Computed values

* BaSr3Ca2Tc2O12 (P-4): DFT (PBEsol) volume of the conventional unit cell 272.0 Å³, number of formula units Z 1, volume per atom 13.60 Å³
* MnReN2 (R3m): DFT (r2SCAN) unit cell volume (hexagonal axes) 128.0 Å³, number of atoms in the cell 12, volume per atom 10.67 Å³
* IrPt3Rh4 (R-3m): DFT (r2SCAN) cell volume V (hexagonal axes, Z = 3) 344.8 Å³
* zinc-blende MgTe: PBE+D3(BJ) unit cell volume (Z = 4) 263.5 Å³
* La3Mg3Pd2Pt (P-62m): DFT (r2SCAN) volume of the conventional unit cell (9 atoms) 214.9 Å³, volume per atom 23.88 Å³
* LaYPt4Si4 (P4mm): DFT (PBEsol) volume of the conventional unit cell (Z = 1) 173.9 Å³
* MgCoO2 (Cm): DFT (PBE) volume of the conventional unit cell 288.8 Å³, number of atoms in the cell 24, volume per atom 12.03 Å³
* zircon-type ScVO4: WC unit-cell volume (24 atoms) 279.2 Å³
* Hf4RuAg3 (P4/mmm): DFT (r2SCAN) unit cell volume 150.1 Å³, number of atoms in the cell 8, volume per atom 18.76 Å³
* Zr4InSnN2 (P-6m2): DFT (r2SCAN) unit cell volume (8 atoms) 139.0 Å³, volume per atom 17.37 Å³
* LaBiSnO6 (P2/c): r2SCAN+rVV10 volume of the conventional unit cell (36 atoms) 492.8 Å³
* Fr2TeAt6 (P-3m1): r2SCAN+rVV10 volume of the conventional unit cell 436.5 Å³, number of formula units Z 1, volume per atom 48.50 Å³
* C2H7N4SBr (P-1): r2SCAN+rVV10 cell volume 325.2 Å³, number of formula units Z 2
* alpha-V2O5: DFT (r2SCAN) cell volume (Z = 2) 178.4 Å³, volume per atom 12.74 Å³
* Cu6Ag2Ge (Imm2): DFT (PBEsol) unit-cell volume (Z = 2) 234.8 Å³, volume per atom 13.05 Å³
* CuInS2 (Pna21): DFT (PBEsol) cell volume 331.9 Å³, number of formula units Z 4